Computed values

compound & symmetry & system & method & remark & result \\
\hline
Sr3Ga4Ge4 & C2/m, monoclinic & - & r2SCAN meta-GGA & - & elastic stiffness constant C11 105 GPa; elastic stiffness constant C12 37.0 GPa; elastic stiffness constant C13 26.3 GPa; elastic stiffness constant C22 106 GPa; elastic stiffness constant C23 30.3 GPa; elastic stiffness constant C33 78.1 GPa \\
Mg4SiGeO8 & I-4 & - & DFT (PBEsol) & - & bulk modulus B 44 GPa \\
FrY(CO3)2 & C2/c & - & r²SCAN with spin–orbit coupling & - & valence-band spin splitting Δ_v 0.00 meV; valence-band spin-splitting strength α_v 0.00 eV Å; CB spin splitting 0.00 meV; CB spin-splitting coefficient α 0.00 eV Å \\
Y2Pt2Al & C2/c, monoclinic & - & r2SCAN meta-GGA & - & nearest-neighbour Pt–Al distance 2.57 Å; nearest-neighbour Y–Pt distance 2.96 Å \\
LiPdO2 & P-1, triclinic & - & r2SCAN meta-GGA & - & energy above the hull (EAH) 94 meV/atom; cohesive energy E_c 3.99 eV/atom; calculated density 5.80 g/cm3 \\
Tl2Ga2SeTe3 & Fmm2, orthorhombic & - & DFT-LDA & - & calculated energy band gap 0.21 eV \\
La2Ga2Sn & Cmcm, orthorhombic & - & r2SCAN meta-GGA & - & elastic stiffness constant C11 115 GPa; elastic stiffness constant C12 32.3 GPa; elastic stiffness constant C13 43.5 GPa; elastic stiffness constant C22 141 GPa; elastic stiffness constant C23 36.3 GPa; elastic stiffness constant C33 97.8 GPa \\
alpha-tetraphosphorus trisulfide diiodide & - & - & r²SCAN+rVV10 & - & Bader volume averaged over P sites 21.2 Å³; Bader volume averaged over S sites 28.3 Å³; Bader volume averaged over I sites 45.0 Å³ \\
Y2Ir4Ga3Al & P-4m2, tetragonal & - & r2SCAN meta-GGA & - & free-carrier plasma energy without interband screening 4.24 eV; smallest eigenvalue of the unscreened plasma frequency tensor 3.64 eV; lowest-energy plasmon 17.78 eV; solar absorptance of an opaque sample 42 %; T_vis of a 10 nm film 21 %; spectral width of the hyperbolic regime 0.00 eV \\
C36 Laves phase HfZn2 & - & - & r2SCAN meta-GGA & - & rms atomic displacement of hafnium per Cartesian direction at 298 K 0.068 Å; rms atomic displacement of zinc per Cartesian direction at 298 K 0.080 Å \\
PdAu3Zn & P-1, triclinic & - & r2SCAN meta-GGA & - & elastic stiffness constant C44 20.5 GPa; elastic stiffness constant C55 30.0 GPa; elastic stiffness constant C66 21.8 GPa; elastic stiffness constant C14 -1.3 GPa; elastic stiffness constant C15 10.1 GPa; elastic stiffness constant C16 -11.3 GPa \\
Bi2W2O9 & Pbcn, orthorhombic & bismuth self-interstitial (Bi(i)), in the growth that favours it most & r²SCAN with HSE06 band edges & - & defect formation energy at the valence band maximum (q = +3) -6.44 eV \\
Mn2FeBe (010) surface & Imm2, orthorhombic & - & r2SCAN meta-GGA & - & E_surf 2.00 J/m² \\
LiHgSeI & R3m, rhombohedral & - & r²SCAN-L & - & mean atomic volume 31.1 Å^3/atom \\
Y3Ag2Zn2 & C2/m, monoclinic & - & r2SCAN meta-GGA & - & σ_abs/V for a small spherical nanoparticle in water at λ = 400–700 nm 23 μm²/μm³; σ_abs/V for a small spherical nanoparticle in water at λ = 700–1350 nm 6.1 μm²/μm³ \\
ZrTiZnIn & P4mm, tetragonal & - & r2SCAN meta-GGA & - & per-atom electron population of the occupied Zr(4d) states 3.4; band center ε_4d − E_F of occupied Zr states -1.56 eV; per-atom electron population of the occupied Ti(3d) states 3.0; band center ε_3d − E_F of occupied Ti states -1.44 eV; per-atom electron population of the occupied Zn(3d) states 9.9; band center ε_3d − E_F of occupied Zn states -7.18 eV \\
Zr3VCN & Imm2, orthorhombic & - & HSE06 hybrid DFT & - & calculated energy band gap 0.00 eV \\
a-Ge24As12Te64 & - & - & r²SCAN+rVV10 & a learned potential made the glass & mass density (ρ) 5.36 g/cm3 \\
AlSnSbO6 & P-31c, trigonal & nitrogen incorporated on the oxygen sublattice (NO) & DD-RSH-CAM & - & (3+/2+) defect level above the top of the valence band 1.12 eV; (3+/2+) defect level below the bottom of the conduction band 3.86 eV; acceptor ionization energy (0/1-) 4.12 eV; (0/1-) defect level below the bottom of the conduction band 0.85 eV \\
Ta2W4Ti & R-3m & - & DFT (PBEsol) & - & lowest zone-center optical phonon frequency (negative if imaginary) 122.9 cm-1 \\
Ti7WCo16Ge8 & Fm-3m, cubic & - & r2SCAN meta-GGA & - & modulus of rigidity (G) 99 GPa; elastic modulus (E) 255 GPa \\
AuAlS2 (010) surface & P2/c, monoclinic & 10.6 Å film & r²SCAN+rVV10 & - & surface ionisation energy 5.46 eV \\
Na2BeGeSe3S & P1 & - & r2SCAN meta-GGA & doubtful: two programs disagree under PBEsol & a 6.227 Å; cell parameter along the b axis 6.358 Å; unit-cell edge length c 6.362 Å; maximum distance from Na to its first-shell neighbors 3.010 Å \\
AgZnFeF6 & P-31c, trigonal & - & r²SCAN+U & - & modulus of rigidity (G) 16.3 GPa; elastic modulus (E) 44.4 GPa; Poisson's ratio 0.36; calculated density 4.60 g/cm3; bulk modulus −V(∂P/∂V) 45.5 GPa; universal elastic anisotropy index 1.5 \\
ZrRu17 & C2/m, monoclinic & middle pair & TM & doubtful: it includes the strain energy of another functional's geometry & energy of the pair relative to the two isolated defects -0.163 eV \\
ZnGaAl5 & P4/mmm, tetragonal & - & r2SCAN meta-GGA & - & Zn 3d PDOS at E_F (states/eV/Zn atom) 0.015; Ga 4s PDOS at E_F (states/eV/Ga atom) 0.11; Ga 4p PDOS at E_F (states/eV/Ga atom) 0.27; Al 3p PDOS at E_F (states/eV/Al atom) 0.28 \\
LiSrSbS3 & P21/c, monoclinic & - & r²SCAN shifted to the HSE06 gap & - & real part of the refractive index at 589 nm with the electric field 33° off the a axis 2.50; n(589 nm) at 34° from c 2.69; refractive index n along [010] at λ = 589 nm 2.71 \\
C7H8O2S & P-1, triclinic & - & HSE06 hybrid DFT & - & calculated smallest valence-to-conduction band separation at the same k-point 3.60 eV; bandgap calculated with spin–orbit coupling (SOC) 3.55 eV \\
LiVRhTl & F-43m, cubic & - & vdW-DF-C09 & - & orientationally averaged effective hole mass (harmonic average) 0.316 mₑ; polycrystalline shear modulus in the Voigt-Reuss-Hill approximation 33.71 GPa; E_Hill 93.72 GPa; elastic tensor component C11 176.8 GPa; elastic tensor component C12 125.0 GPa \\
La4Sb2PTe & P2/m, monoclinic & - & r²SCAN+rVV10 & - & Bader partial charge averaged over La sites 1.60 e; Bader partial charge averaged over Sb sites -1.63 e; Bader partial charge averaged over P sites -1.81 e; Bader partial charge averaged over Te sites -1.35 e \\
SiS2 & Pna21 & wavelength: 248, thickness: 2000, diameter: 50, bias: 3, gap: HSE06, bands: semilocal & HSE06, without spin-orbit coupling & - & calculated energy gap of the photodiode's absorbing layer 4.20 eV \\
Li2Ag8Be5Ge4SiS20 & I-4, tetragonal & - & HSE06 hybrid DFT & - & magnetic moment 0.00 μ_B/atom \\